According to r2SCAN, Sm$_{2}$DyYN$_{4}$ (space group P2/m) has a conduction-band effective mass along b of 0.16 mₑ, an effective mass of electrons at an angle of 11° to [10$\bar{1}$] of 0.17 mₑ and an effective mass of electrons at an angle of 11° to [101] of 0.18 mₑ.
According to r2SCAN, EuB$_{5}$O$_{7}$F$_{3}$ (space group Cmc2$_{1}$) has a conduction-band effective mass along b of 0.56 mₑ, an electron effective mass along c of 0.64 mₑ and a conduction-band effective mass along a of 0.71 mₑ.
According to r2SCAN, KYP$_{2}$O$_{6}$ (space group C2/c) has an electron effective mass along a direction 6° from the reciprocal axis c* of 0.78 mₑ, a conduction-band effective mass along b of 1.1 mₑ and an electron m* at 6° relative to the a axis of 1.8 mₑ.
At the r2SCAN level, IrF3 (space group R-3c) shows an electron effective mass in the ab plane of 3.4 mₑ and an electron effective mass along c of 4.0 mₑ.